We ran optB88-vdW on CdSbBr (P21/m) and found that its cell volume is 194.2 Å³ and its number of atoms in the cell is 6.

When Cu$_{3}$AgO$_{4}$ (Pmmm) is calculated with OFR2, the unit-cell volume (Z = 1) is 92.37 Å³.

When rock-salt lead(II) selenide (Fm-3m) is calculated with rev-vdW-DF2, the unit-cell volume is 234.8 Å³ and the number of formula units Z is 4.

When CdHgS2 (Pmc21) is calculated with HSEsol, the cell volume is 199.4 Å³ and the number of atoms in the cell is 8.

When MnRuP$_{4}$ (P2/m) is calculated with GGA-PBEsol, the unit cell volume is 81.74 Å³ and the number of formula units Z is 1.

We ran r2SCAN meta-GGA on Sn$_{3}$Ge$_{5}$ (Cm) and found that its unit cell volume is 436.0 Å³ and its number of formula units Z is 2.

We ran EAM (force field) on TiMo$_{3}$ (Immm) and found that its volume of the conventional unit cell (Z = 2) is 128.0 Å³.

We ran r²SCAN+rVV10 on C26H36Cd2N2S6 (P-1) and found that its cell volume V is 792.7 Å³, its number of atoms in the cell is 72 and its volume per atom is 11.01 Å³.